DFT results

La4RuZn2 in C2/m, No. 12 by PET-OMAD-S (machine-learned potential) => volume of the conventional unit cell (14 atoms) 344.3 Å³
Hf3TiV8 in Cm by r2SCAN => volume of the conventional unit cell 390.5 Å³, number of formula units Z 2
CsCl-type CoAl by r2SCAN => volume of the conventional unit cell 22.45 Å³, number of formula units Z 1, volume per atom 11.23 Å³
CdHgZn2S4 in P3m1, No. 156 by PET-OMAD-S (machine-learned potential) => volume of the conventional unit cell 176.1 Å³, number of formula units Z 1
CuAl3 in Pm-3m by PET-MAD-S 1.6 (machine-learned potential) => volume of the conventional unit cell (Z = 1) 58.02 Å³
TaH2 in Fm-3m, No. 225 by MACE-MPA-0 (machine-learned potential) => volume of the conventional unit cell 94.02 Å³, number of atoms in the cell 12, volume per atom 7.835 Å³
AlAcTeO6 in P312 by HSE06 => volume of the conventional unit cell (Z = 1) 121.2 Å³
Y2SbTe in P4/mmm by LDA => volume of the conventional unit cell 110.2 Å³, number of formula units Z 1, volume per atom 27.55 Å³
chalcopyrite TlCuTe2 by r²SCAN+rVV10 => volume of the conventional unit cell 493.4 Å³, number of formula units Z 4
PbSb2O6 in P-31m, No. 162 by RPBE => volume of the conventional unit cell (Z = 1) 145.7 Å³
corundum-type Ga2O3 by MACE-MPA-0 (machine-learned potential) => volume of the conventional unit cell (hexagonal axes, Z = 6) 298.8 Å³
Ca2MgNAs in P4/mmm, No. 123 by vdW-DF => volume of the conventional unit cell 101.3 Å³, number of formula units Z 1
changchengite (IrBiS) by PET-MAD-S 1.6 (machine-learned potential) => volume of the conventional unit cell (12 atoms) 237.2 Å³
ScRhSb in Pnma, No. 62 by r2SCAN => volume of the conventional unit cell 230.5 Å³, number of formula units Z 4
Au(AsF6)F2 in P-1 by r²SCAN+rVV10 => volume of the conventional unit cell (20 atoms) 270.4 Å³
CoZnGe in Fddd, No. 70 by r2SCAN => volume of the conventional unit cell 659.5 Å³, number of atoms in the cell 48, volume per atom 13.74 Å³
In2BiSb in I-42d, No. 122 by r²SCAN+rVV10 => volume of the conventional unit cell 579.4 Å³, number of atoms in the cell 16
Mg4IrPtSi2 in P-6m2 by r²SCAN+SOC => volume of the conventional unit cell (8 atoms) 133.5 Å³
CV2 in P-3m1, No. 164 by PET-OMat-S (machine-learned potential) => volume of the conventional unit cell (Z = 1) 32.70 Å³
MgCrSi4O10 in P4/ncc by r²SCAN+U => volume of the conventional unit cell 771.2 Å³, number of formula units Z 4
Sr2Ni3Te2O12 in R3, No. 146 by r2SCAN => volume of the conventional unit cell (hexagonal axes) 761.5 Å³, number of atoms in the cell 57, volume per atom 13.36 Å³
2H-AgAlO2 by r²SCAN+rVV10 => volume of the conventional unit cell 87.28 Å³, number of atoms in the cell 8, volume per atom 10.91 Å³
Ta3Nb5 in P4/mmm by mBEEF => volume of the conventional unit cell (8 atoms) 139.5 Å³
MgZnSe2 in P3m1 by PET-MAD-S 1.6 (machine-learned potential) => volume of the conventional unit cell (4 atoms) 98.18 Å³, volume per atom 24.55 Å³